First-principles data

According to r2SCAN meta-GGA, Sr₁₂MgZn₅ [Immm] has a cell volume (Z = 2) of 1430 Å³.

At the DFT (PBEsol) level, CuNiZn₂Ge [P2/m] shows a cell volume of 137.3 Å³ and a number of atoms in the cell of 10.

According to r2SCAN meta-GGA, tetragonal WO₃ [P4/ncc] has a cell volume (Z = 4) of 216.6 Å³ and a volume per atom of 13.54 Å³.

At the DFT (PBEsol) level, NiSi2 [Fm-3m] shows a cell volume (12 atoms) of 156.4 Å³ and a volume per atom of 13.03 Å³.

At the MACE-MPA-0 (machine-learned potential) level, La₅YSc₂O₁₂ [P1] shows a cell volume (Z = 1) of 325.5 Å³.

According to DFT (PBEsol), Y₃CF₅ [P6̄2m] has a cell volume (Z = 1) of 127.8 Å³.

At the r2SCAN meta-GGA level, Ru₃LiSi₂ [P4/mmm] shows a cell volume of 74.12 Å³ and a number of atoms in the cell of 6.

At the r2SCAN meta-GGA level, Ca₈Ni₃Pt [Pm] shows a cell volume of 352.1 Å³ and a number of formula units Z of 1.